Calculated properties

Within r²SCAN, B5C2N5 in P-1 is found to have a unit-cell volume of 679.0 Å³ and a number of atoms in the cell of 72.

Within GGA-PBEsol, ZrSiC2 in R3m is found to have a unit-cell volume (hexagonal axes, 12 atoms) of 158.0 Å³.

TaNbSb2 in Cm was studied in GGA-PBE, where its unit-cell volume equals 347.8 Å³ and its number of formula units Z equals 4.

Within r2SCAN+U, Li7Fe6O12F in R-3 is found to have a unit-cell volume (hexagonal axes, 78 atoms) of 692.6 Å³.

Within SevenNet-0 (machine-learned potential), hcp elemental rhodium is found to have a unit-cell volume of 28.53 Å³, a number of atoms in the cell of 2 and a volume per atom of 14.27 Å³.

CuF2 in Pmmn was studied in r2SCAN+rVV10, where its unit-cell volume equals 68.40 Å³ and its number of formula units Z equals 2.

FeGa2S5 in Pnnm was studied in r2SCAN+rVV10, where its unit-cell volume (32 atoms) equals 684.2 Å³.

Si8Ge7C in F-43m was studied in GFN1-xTB (tight binding), where its unit-cell volume (64 atoms) equals 1362 Å³.